Crystal & Space group & Method & Result \\
\hline
KAuCO3 & Ibca & r²SCAN shifted to the HSE06 gap & refractive index n$_{a}$ at 589 nm 2.06; index of refraction along b at a wavelength of 589 nm 2.16; index of refraction for c-polarized light (589 nm) 1.97 \\
Sr3CuMnO6 & C2/c & r²SCAN+U shifted to the HSE06 gap & index of refraction at 589 nm for light polarized 34° from the c-axis 2.01; index of refraction along b at a wavelength of 589 nm 2.01; index of refraction at 37° to the a-axis for a wavelength of 589 nm 2.15 \\